Calculated properties

According to DFT (r2SCAN), ZrTaN2 [P-3m1] has a conventional cell volume (4 atoms) of 46.46 Å³. According to r2SCAN+D4, LiOH·H2O [Ima2] has a conventional cell volume of 178.3 Å³ and a number of atoms in the cell of 24.